{"formula": "Al4Fe5", "sg": "I4/mmm, no. 139", "case": "(110) surface plane", "xc": "r²SCAN", "γ_surf [J m⁻²]": 1.66}
{"formula": "cotunnite-type strontium hydride", "sg": "Pnma, no. 62", "case": "(111) surface plane", "xc": "r2SCAN+rVV10", "γ_surf [J m⁻²]": 0.68}
{"formula": "TcMo2VU8", "sg": "Pmmm, no. 47", "case": "(112) surface plane", "xc": "LDA", "γ_surf [J m⁻²]": 2.49}
{"formula": "V5B6", "sg": "Cmmm", "case": "(131) surface", "xc": "r²SCAN", "γ_surf [J m⁻²]": 3.21}
{"formula": "gadolinium ditelluride (GdTe2)", "sg": "P4/nmm, no. 129", "case": "(111) surface plane, outermost layer Gd, subsurface Te", "xc": "r2SCAN+rVV10", "γ_surf [J m⁻²]": 0.53}
{"formula": "Bi2Tl3K3", "sg": "Cmcm, no. 63", "case": "(041) surface plane", "xc": "r²SCAN", "remark": "perhaps lowered by a distortion", "γ_surf [J m⁻²]": 0.21}
{"formula": "LaZnO2F", "sg": "Pnma", "case": "(011) surface", "xc": "r²SCAN", "γ_surf [J m⁻²]": 0.88}
{"formula": "W2Sn3O9", "sg": "P-1, no. 2", "case": "(-112) surface plane", "xc": "r²SCAN", "γ_surf [J m⁻²]": 0.34}
{"formula": "Pd2PtY3Mg3", "sg": "P-62m, no. 189", "case": "(10-10) surface plane, 6.3 Å thin film", "xc": "r2SCAN+SOC", "remark": "doubtful: it includes the strain energy of another functional's geometry", "γ_surf [J m⁻²]": 1.21}
{"formula": "CaPb", "sg": "P4/mmm", "case": "(110) surface, 15.1 Å film", "xc": "r²SCAN", "γ_surf [J m⁻²]": 0.52}
{"formula": "Sc4MgC2S", "sg": "P-6m2, no. 187", "case": "(11-20) surface plane, 5.0 Å thin film", "xc": "GGA-PBEsol", "γ_surf [J m⁻²]": 1.68}
{"formula": "RhPtNaO4", "sg": "Imma, no. 74", "case": "(121) surface plane", "xc": "r²SCAN", "remark": "may be polar", "γ_surf [J m⁻²]": 1.46}
{"formula": "Be3Ru4Si", "sg": "P4/mmm, no. 123", "case": "(211) surface plane", "xc": "r²SCAN", "γ_surf [J m⁻²]": 2.65}
{"formula": "Pd2Ba3", "sg": "P-3m1, no. 164", "case": "(0001) surface plane", "xc": "r²SCAN", "γ_surf [J m⁻²]": 0.23}
{"formula": "GaCu2Ca2", "sg": "C2/c, no. 15", "case": "(100) surface plane, 13.7 Å thin film", "xc": "vdW-DF2", "remark": "doubtful: it includes the strain energy of another functional's geometry", "γ_surf [J m⁻²]": 0.62}
{"formula": "ordered CuBSe0.5S1.5", "sg": "C2, no. 5", "case": "(30-1) surface plane", "xc": "r²SCAN", "γ_surf [J m⁻²]": 0.41}
{"formula": "copper barium tin selenide (BaCu2SnSe4)", "sg": "P3121, no. 152", "case": "(10-14) surface plane", "xc": "r²SCAN", "γ_surf [J m⁻²]": 0.43}
{"formula": "Al5C3N", "sg": "P63/mmc", "case": "(20-21) surface", "xc": "r²SCAN", "remark": "may be polar", "γ_surf [J m⁻²]": 2.03}
{"formula": "La2AuGe", "sg": "Fm-3m", "case": "(110) surface, 7.9 Å film", "xc": "PET-OMat-S (machine-learned potential)", "γ_surf [J m⁻²]": 0.68}
{"formula": "silver thioarsenate (Ag3AsS4)", "sg": "Pmn21, no. 31", "case": "(110) surface plane", "xc": "r2SCAN+rVV10", "remark": "perhaps lowered by a distortion", "γ_surf [J m⁻²]": 0.29}
{"formula": "Hf2Au3", "sg": "P4/nmm", "case": "(101) surface, 10.2 Å film", "xc": "LDA", "remark": "doubtful: it includes the strain energy of another functional's geometry", "γ_surf [J m⁻²]": 2.38}
{"formula": "lanthanum copper oxytelluride (LaCuOTe)", "sg": "P4/nmm, no. 129", "case": "(102) surface plane", "xc": "r²SCAN", "γ_surf [J m⁻²]": 0.47}
{"formula": "alpha-silicon nitride", "case": "(10-10) surface plane", "experiment": "Si3N4 (phase not stated): mean surface energy = 1.8 J/m² (clean powder surface)", "xc": "r²SCAN", "γ_surf [J m⁻²]": 3.01}
{"formula": "triiron aluminide (Fe3Al)", "sg": "I4/mmm, no. 139", "case": "(100) surface plane, 10.0 Å thin film", "xc": "GAM", "remark": "doubtful: it includes the strain energy of another functional's geometry", "γ_surf [J m⁻²]": 2.39}